compound & symmetry & case & functional & result \\
\hline
AlIr$_{6}$Zn$_{5}$ & Immm & +2% uniaxial strain along [100], other dimensions held & hybrid DFT (HSE06) & computed energy band gap 0.00 eV \\
Ni$_{2}$CoFeMn$_{2}$ & P3m1 & - & PET-OMat-S (machine-learned potential) & lowest optical-branch frequency at the BZ center (negative for an imaginary mode) 147.2 cm^-1 \\